SrPtGa in #198, H interstitial defect (Hᵢ) by DFT-r2SCAN -> change of the cell's net moment with one H atom added 0.00 μB